[r2SCAN] ScRu2 in Fd-3m: shear modulus μ = 44 GPa, Young's modulus of elasticity = 122 GPa